Computed values

| compound | space group | theory | remark | net magnetic moment [μB per formula unit] |
|---|---|---|---|---|
| Tl₂Zr₂O₇ | Fd3̄m | r²SCAN | - | 0.00 |
| Co₄Ga₃Sn | R3̄m | r²SCAN | the magnetic order is undecided | 0.00 |
| rocksalt magnesium selenide | - | r²SCAN | - | 0.00 |
| CoGa2Se3 | C2/m | r2SCAN+rVV10 | - | 0.00 |
| GdCo₂Ge₂ | I4/mmm | WC | - | 0.00 |
| Eu(NH₃)(BH₄)₂ | Pnma | r²SCAN | - | 7.00 |
| actinium phosphide | Fm3̄m | r²SCAN | - | 0.00 |
| C₂₈P₁₀OCl₆ | P3 | r2SCAN+rVV10 | - | 0.00 |
| NaYbS2 | R-3m | HSE06+D3 | in its own antiferromagnetic order | 0.00 |
| K₂Hf₃Se₆ | C2/m | r²SCAN | - | 0.00 |
| SmPt₃B | P4mm | r²SCAN | 4f moments left out | 0.00 |
| FeCoPdRh | Pmmm | LAK | another spin order may be lower | 6.38 |